Simulation summary

Crystal  Space group  Functional  Root-mean-square displacement of cobalt atoms along a at 298 K [angstrom]  √⟨u_b²⟩ of Co at 298 K [angstrom]  Root-mean-square displacement of cobalt along the c axis at 298 K [angstrom]  Root-mean-square displacement of boron atoms along a at 298 K [angstrom]  √⟨u_b²⟩ of B at 298 K [angstrom]  Root-mean-square displacement of boron along the c axis at 298 K [angstrom]
Co(BF4)2  C2/c  r²SCAN+U+rVV10  0.129  0.143  0.115  0.131  0.139  0.125